DFT results

- ordered GeS0.2Se0.4Te0.4 [Cm, #8]: PBEsol lowest optical phonon at the zone centre (negative if imaginary) 46.94 cm⁻¹
- Zr2AgAl [P4/mmm, #123], uniaxially strained by +1.5% along [110], zero transverse strain: HSE06 lowest optical phonon at the zone centre (negative if imaginary) 108.1 cm⁻¹
- Hf2Si [I4/mcm, #140], uniaxial strain ∥ [110]: +1%: PBEsol lowest optical phonon at the zone centre (negative if imaginary) 106.4 cm⁻¹
- NiW3B4 [Cm], +1.8% shear strain between [100] and [010]: MACE-MPA-0 (machine-learned potential) lowest optical phonon at the zone centre (negative if imaginary) 80.83 cm⁻¹
- Nb [Fddd, #70], +1.5% equibiaxial strain in (010): EAM (force field) lowest optical phonon at the zone centre (negative if imaginary) 100.1 cm⁻¹
- Hf4N [Pm-3m, #221], uniaxial strain ∥ [001]: -2.25%: PBEsol+SOC lowest optical phonon at the zone centre (negative if imaginary) 117.7 cm⁻¹
- Cu3AsS4 [P-43m], at 0.5 GPa: HSE06 lowest optical phonon at the zone centre (negative if imaginary) 67.45 cm⁻¹
- SrMg2P2 [P-3m1, #164], uniaxial strain ∥ [0001]: +1.6%: r2SCAN lowest optical phonon at the zone centre (negative if imaginary) 124.1 cm⁻¹, mean lattice thermal conductivity at 300 K 7.058 W/(m K), lattice thermal conductivity across the c axis at 300 K 7.824 W/(m K), lattice thermal conductivity along the c axis at 300 K 5.524 W/(m K), mean lattice thermal conductivity at 300 K with a single isotope of each element 7.163 W/(m K)
- BaRhIrAl2 [I-4m2]: SG4 lowest optical phonon at the zone centre (negative if imaginary) 99.11 cm⁻¹
- Pb2MgSnTe4 [R-3m]: MACE-MPA-0 (machine-learned potential) lowest optical phonon at the zone centre (negative if imaginary) 34.44 cm⁻¹
- W6AlSi [Pm-3, #200]: PBEsol lowest optical phonon at the zone centre (negative if imaginary) 116.8 cm⁻¹, electron-phonon coupling constant λ 0.530, electrons' mean free path at 300 K 5.751 nm
- MnOsSi4 [P4/mmm, #123]: optB86b-vdW lowest optical phonon at the zone centre (negative if imaginary) 84.10 cm⁻¹
- AgAlSnS4 [I-4, #82]: PET-OMat-S+D3(BJ) (machine-learned potential) lowest optical phonon at the zone centre (negative if imaginary) 50.03 cm⁻¹, mean lattice thermal conductivity at 300 K 2.252 W/(m K), lattice thermal conductivity across the c axis at 300 K 2.248 W/(m K), lattice thermal conductivity along the c axis at 300 K 2.261 W/(m K), mean lattice thermal conductivity at 300 K with a single isotope of each element 2.276 W/(m K)
- HfAg [P21/m, #11]: PBEsol (remark: doubtful: it relaxed to a cell whose proportions differ from the given one's by over 8%) lowest optical phonon at the zone centre (negative if imaginary) 64.64 cm⁻¹
- TaV2C2 [Immm, #71]: vdW-DF3-opt2 lowest optical phonon at the zone centre (negative if imaginary) 147.0 cm⁻¹
- TiS2 [P42/mnm]: PET-OMAD-S (machine-learned potential) lowest optical phonon at the zone centre (negative if imaginary) 54.13 cm⁻¹
- CaYCuAl [F-43m, #216], cell parameters taken from CaYCuGa: r2SCAN lowest optical phonon at the zone centre (negative if imaginary) 77.58 cm⁻¹
- LuNbAl4 [F-43m, #216]: optB88-vdW lowest optical phonon at the zone centre (negative if imaginary) 123.0 cm⁻¹
- BN [P-6m2, #187], at p = 1.5 GPa: r2SCAN+rVV10 lowest optical phonon at the zone centre (negative if imaginary) 66.12 cm⁻¹
- Rb2ZrBr6 [I4/m, #87]: r2SCAN lowest optical phonon at the zone centre (negative if imaginary) 16.74 cm⁻¹, mean electronic relative permittivity 3.230, long-wavelength refractive index (mean over directions) 1.797, birefringence (extraordinary less ordinary index) -0.005
- ordered Sc0.5In0.5N [P3m1, #156]: PET-OMat-S (machine-learned potential) lowest optical phonon at the zone centre (negative if imaginary) 122.5 cm⁻¹
- VMnIrNi [Pmmm, #47], uniaxially strained by +2% along [100], zero transverse strain: PBEsol (remark: doubtful) lowest optical phonon at the zone centre (negative if imaginary) 149.4 cm⁻¹
- HfCu4Pt [F-43m, #216]: HSE06 lowest optical phonon at the zone centre (negative if imaginary) 91.97 cm⁻¹
- L12 MnPt3 [Pm-3m, #221], -0.8% equibiaxial strain in (110): r2SCAN lowest optical phonon at the zone centre (negative if imaginary) 119.0 cm⁻¹
- spinel ZnGa2O4 [Fd-3m], +1.5% uniaxial strain along [110]: r2SCAN lowest optical phonon at the zone centre (negative if imaginary) 129.7 cm⁻¹
- ordered Zn0.5Hg0.5Te [P3m1, #156], -1.5% equibiaxial strain in (11-20): PBEsol lowest optical phonon at the zone centre (negative if imaginary) 16.44 cm⁻¹
- In2Al2AsSb3 [P-4m2]: PBEsol lowest optical phonon at the zone centre (negative if imaginary) 42.75 cm⁻¹
- RuIn2 [P4/mmm, #123]: r2SCAN lowest optical phonon at the zone centre (negative if imaginary) 92.20 cm⁻¹, resistivity from phonons at 300 K (in the basal plane) 5.811 μΩ cm, resistivity from phonons at 300 K (along c) 10.73 μΩ cm, electron-phonon coupling constant λ 0.225, electrons' mean free path at 300 K 18.24 nm
- In3Al3P2As4 [P3m1, #156]: SevenNet-l3i5 (machine-learned potential) lowest optical phonon at the zone centre (negative if imaginary) 32.71 cm⁻¹
- ZrNb2Al4 [I4/mmm, #139]: SevenNet-0 (machine-learned potential) lowest optical phonon at the zone centre (negative if imaginary) 33.01 cm⁻¹
- ZrV4Hf [F-43m], on the lattice of ZrV4W: r2SCAN lowest optical phonon at the zone centre (negative if imaginary) 99.94 cm⁻¹
- wurtzite SiGe [P63mc], at 4 GPa: PET-MAD-S 1.6 (machine-learned potential) lowest optical phonon at the zone centre (negative if imaginary) 76.54 cm⁻¹